First-principles data

According to G₀W₀@r2SCAN, Hf2Te (space group C2/m) has an excited-electron lifetime at 2 eV from one-shot GW of 4.9 fs, an inelastic mean free path of electrons at 2 eV from one-shot GW of 1.3 nm, an inelastic mean free path of electrons at 5 eV from one-shot GW of 0.3 nm, a quasihole lifetime at 2 eV from one-shot GW of 3.4 fs and an inelastic mean free path (IMFP) of 2 eV holes from G₀W₀ of 0.7 nm.